KAlGeO$_4$ (P31c)
functional: r2SCAN
unit cell volume: 214.9 Å³
number of formula units Z: 2

B2 TiRu (Pm$\bar{3}$m)
functional: revTPSS
volume of the conventional unit cell (2 atoms): 28.48 Å³

Hf2CTe (R3m)
functional: HSE03
unit-cell volume (hexagonal axes): 209.4 Å³
number of formula units Z: 3

iron boride (FeB$_2$) (P6/mmm)
functional: LDA
unit cell volume: 20.61 Å³
number of formula units Z: 1